First-principles data

## MgZnSeTe (space group R3m), -1.6% biaxial strain in the (0001) plane
PBEsol results
E_strained − E_unstrained: 4.696 meV/atom
average in-plane normal stress (+ tensile, − compressive): -1.581 GPa

## F2O6P2Ti (space group P-3), (0001) facet, terminated by F over P, from the bulk band edges
HSE06 results
E_vac − E_VBM: 9.70 eV

## Al2InP3 (space group Cmc21)
r2SCAN results
net magnetization: 0.00 μ_B/atom

## BaO6PbTi2 (space group Amm2), at 20 gigapascals
PBEsol results
min. optical phonon freq. at Γ (imag. as negative): 50.13 1/cm
average ε∞: 7.439
n∞ (orientational average): 2.728

## Zr5MnAs3 (space group P63/mcm)
r2SCAN results
volume magnetization μ0M: 0.13 T
spin polarisation P(EF): -12 %

## FOSb (space group P212121)
r2SCAN+D4 results
remark: with a line 66% as strong at 281 cm⁻¹
phonon frequency ω of the strongest Raman-active mode with ω > 50 cm⁻¹: 423 1/cm

## Ag3Cu4Sn3 (space group P3m1), biaxial ε∥ = -4.5%, (0001) plane
revTPSS results
density of states within about 0.2 eV of the Fermi energy: 0.372 states/eV per atom

## TaMo7Ge4Si12 (space group P4/mmm), (001) surface
r2SCAN results
surface formation energy: 1.44 J/m^2

## AmO8RbW2 (space group C2/c)
r2SCAN results
net magnetization: 0.00 μ_B/atom

## LiNpSe4Zr (space group Imma)
r2SCAN+rVV10 results
density of states at the Fermi level: 0.081 per eV per atom

## F4NaOV (space group P21/c)
r2SCAN results
mean atoms-in-molecules (AIM) basin volume for Na: 8.7 Å^3
mean atoms-in-molecules (AIM) basin volume for V: 6.3 Å^3
mean atoms-in-molecules (AIM) basin volume for O: 16.9 Å^3
mean atoms-in-molecules (AIM) basin volume for F: 15.1 Å^3

## ordered Sc0.2In0.8N (space group I-4m2)
revPBE0 results
calculated band gap: 1.80 eV

## ordered Ba0.2Sr0.8 (space group R-3m)
r2SCAN results
ΔHf: -0.01 eV atom⁻¹

## SmTaO4 (space group P2/c)
Boltzmann equation in r2SCAN results
Wigner coherence term as a fraction of the total lattice thermal conductivity at 600 K (r2SCAN, Boltzmann transport): 12.00 %
κL,max/κL,min at 600 K (r2SCAN, BTE): 1.48
lattice contribution to the thermal conductivity along the least conducting axis at 600 K, calculated by solving the BTE with the r²SCAN functional: 3.05 W/(m·K)
mean phonon Γ/ω at 600 K (r2SCAN BTE): 3.90 %
average lattice thermal conductivity at 600 K (r2SCAN): 3.84 W/(m·K)

## Hf2N3Y2 (space group R-3m)
r2SCAN results
remark: the magnetic order is undecided
maximum on-site magnetic moment: 0.07 Bohr magnetons
volume magnetization μ0M: 0.06 T
magnitude of the spin polarization at the Fermi level: 9 %

## AgBi2FSe3 (space group P21/m)
r2SCAN results
electron effective mass along b: 0.13 mₑ
electron effective mass along a direction 6° from [10−1]: 0.25 mₑ
electron effective mass along a direction 27° from [101]: 0.86 mₑ